First-principles data

formula	space group	functional	remark	result
tetragonal samarium osmium silicide (SmOsSi₃)	I4mm, No. 107	DFT-PBE	-	volume of the unit cell 177.8 Å³; number of formula units Z 2
monoclinic Bi₂Sb₂Se₃STe₂	Pm, No. 6	PBE+D3(BJ)	-	volume of the conventional unit cell 283.3 Å³; number of formula units Z 1
monoclinic NaB₃O₅	P2₁/c, No. 14	RPBE	-	unit cell volume (108 atoms) 1314 Å³; volume per atom 12.17 Å³
cubic IrTeI	F-43m, No. 216	r2SCAN+D4	-	conventional cell volume (Z = 16) 1419 Å³
rhombohedral bismuth chromium oxide (BiCrO₃)	R-3c, No. 167	hybrid DFT (HSE06)	not the ground state	volume of the conventional unit cell (hexagonal axes, Z = 6) 344.6 Å³
tetragonal lithium copper oxide (LiCuO₂)	P-4m2, No. 115	r2SCAN+U	-	volume of the conventional unit cell (Z = 4) 156.5 Å³
tetragonal Y-Zr-Ir-Al compound YZrIr₂Al	I-4m2, No. 119	vdW-DF-cx	-	unit cell volume 196.0 Å³; number of formula units Z 2; volume per atom 19.60 Å³
hexagonal lanthanum nickel antimonide (LaNiSb)	P6₃/mmc, No. 194	r2SCAN+rVV10	-	unit cell volume (Z = 2) 141.1 Å³
tetragonal Fe-Co-Zn compound FeCo₄Zn₅	P4/mmm, No. 123	DFT (r2SCAN)	-	unit cell volume (10 atoms) 122.0 Å³
Cd3HgSeTe3	R3m	PET-OMAD-S (machine-learned potential)	-	cell volume (hexagonal axes, 24 atoms) 786.8 Å³
hexagonal Hf-Ti-Al compound HfTiAl₆	P-6m2, No. 187	r2SCAN+D3(BJ)	-	volume of the conventional unit cell 127.9 Å³; number of atoms in the cell 8
monoclinic titanium tantalum chromium nitride (Ti₄Ta₃CrN₆)	C2/m, No. 12	DFT (r2SCAN)	-	unit cell volume (28 atoms) 305.0 Å³
orthorhombic Ba-Ni-Sn compound BaNi₂Sn	Pmmn, No. 59	DFT (r2SCAN)	-	cell volume (Z = 2) 185.8 Å³; volume per atom 23.23 Å³
HgCd3STe3	R3m	Stillinger-Weber (force field)	-	unit cell volume (hexagonal axes) 754.6 Å³; number of formula units Z 3
orthorhombic CuGeAsTe	Pca2₁, No. 29	r2SCAN+rVV10	-	unit cell volume (Z = 4) 383.2 Å³; volume per atom 23.95 Å³
rhombohedral palladium tungsten molybdenum sulfide (PdW₄Mo₃S₁₄)	R3, No. 146	r2SCAN+rVV10	-	volume of the unit cell (hexagonal axes) 1232 Å³; number of formula units Z 3